formula	space group	functional	result
SiGe5N8	Pm, monoclinic	SevenNet-0 (machine-learned potential)	cell volume V 172.5 Å³; number of formula units Z 1
CoPtNiAl3	P4mm, tetragonal	DFT-PBE	cell volume V 76.88 Å³; number of formula units Z 1; volume per atom 12.81 Å³